Simulation summary

We ran r²SCAN on La4PSbBi2 (space group P2/m) and found that its mean distance from La to its 6 nearest neighbours is 3.246 Å.